compound  system  method  remark  result
amorphous SiNO (atomic ratio Si:N:O = 40:40:20)  Bi_Si center, mean of the individual site values  HSE06  this method missed its lab check in oxides; a learned potential made the glass; only 2 of 6 sites gave a value  vertical level above valence band (charge 0 to +1) 0.36 eV; vertical level below conduction band (charge 0 to +1) 4.26 eV
amorphous LaAlO (atomic ratio La:Al:O = 20:20:60)  O_i center, mean of the individual site values  HSE06  this method missed its lab check; a learned potential made the glass; only 1 of 6 sites gave a value  vertical level above valence band (charge 0 to +1) -0.36 eV; vertical level below conduction band (charge 0 to +1) 5.66 eV; vertical level above valence band (charge -1 to 0) -0.04 eV; vertical level below conduction band (charge -1 to 0) 5.36 eV
amorphous ZrO (atomic ratio Zr:O = 33.3:66.7)  C_i center, mean of the individual site values  HSE06  this method missed its lab check; a learned potential made the glass; often inside a band  vertical level above valence band (charge +2 to +3) -0.03 eV; vertical level below conduction band (charge +2 to +3) 5.24 eV
amorphous SiNO (atomic ratio Si:N:O = 36.4:18.2:45.5)  Br_O center, mean of the individual site values  HSE06  this method missed its lab check in oxides; a learned potential made the glass; HSE06 spreads holes too much in silica; only 3 of 6 sites gave a value  vertical level above valence band (charge 0 to +1) 0.75 eV; vertical level below conduction band (charge 0 to +1) 4.82 eV; vertical level above valence band (charge 0 to -1) 4.79 eV; vertical level below conduction band (charge 0 to -1) 0.78 eV
amorphous Si3N4  H_N center, mean of the individual site values  HSE06  this method missed its lab check in oxides; a learned potential made the glass  vertical level above valence band (charge +1 to +2) 0.22 eV; vertical level below conduction band (charge +1 to +2) 4.02 eV; vertical level above valence band (charge +1 to 0) 2.94 eV; vertical level below conduction band (charge +1 to 0) 1.29 eV